Computed values

With r²SCAN, we obtain for Al2FeTi2 in I41/amd a Ti 3d projected DOS at the Fermi level (states/eV per Ti atom) of 0.29, a Fe 3d projected DOS at the Fermi level (states/eV per Fe atom) of 0.24 and an Al 3p projected DOS at the Fermi level (states/eV per Al atom) of 0.056.
With r²SCAN, we obtain for Au2CNTa4 in P-3m1 a Ta 5d projected DOS at the Fermi level (states/eV per Ta atom) of 0.62, an Au 5d projected DOS at the Fermi level (states/eV per Au atom) of 0.15, a C 2p projected DOS at the Fermi level (states/eV per C atom) of 0.084 and a N 2p projected DOS at the Fermi level (states/eV per N atom) of 0.12.
Calculations on Ba2CuRhZn6 in Fm-3m with r²SCAN yield a Ba 5d projected DOS at the Fermi level (states/eV per Ba atom) of 0.89, a Rh 4d projected DOS at the Fermi level (states/eV per Rh atom) of 0.35, a Cu 3d projected DOS at the Fermi level (states/eV per Cu atom) of 0.038 and a Zn 3d projected DOS at the Fermi level (states/eV per Zn atom) of 0.005.
With r²SCAN, we obtain for Ti3PdZn4 in Pmmn a Ti 3d projected DOS at the Fermi level (states/eV per Ti atom) of 0.94, a Pd 4d projected DOS at the Fermi level (states/eV per Pd atom) of 0.14 and a Zn 3d projected DOS at the Fermi level (states/eV per Zn atom) of 0.010.